First-principles data

When FeMoO3 in C2/m, no. 12 is calculated with HSE06, the heat of formation is -1.68 eV per atom.
When KAlSb in C2/m, no. 12 is calculated with TPSS (remark: doubtful: it includes the strain energy of another functional's geometry), the heat of formation is -0.30 eV per atom.
When Tl2CeBr2Cl4 in C2/m, no. 12 is calculated with r²SCAN+rVV10, the heat of formation is -1.70 eV per atom.
When SnGe2SiTe8 in P-4 is calculated with PET-OMat-S (machine-learned potential) (remark: doubtful: it relaxed to a cell whose proportions differ from the given one's by over 8%), the heat of formation is -0.05 eV per atom.
When Zr3Pt4P4 in I-42m, no. 121 is calculated with r2SCAN, the heat of formation is -0.92 eV per atom.
When a randomly substituted solid solution of CuB0.75Al0.25Se2 in I-42d, no. 122 is calculated with r2SCAN, the heat of formation is -0.31 eV per atom.
We ran PBE0 on ThHf2O6 in P-31m, no. 162 and found that its heat of formation is -3.69 eV per atom.
Experimentally, NaC (I41/acd) has a formation enthalpy of 17.16 kJ/mol for Na2C2, or 0.04446 eV/atom (298 K). When NaC in I41/acd, no. 142 is calculated with PET-OMat-S (machine-learned potential), the heat of formation is 0.15 eV per atom.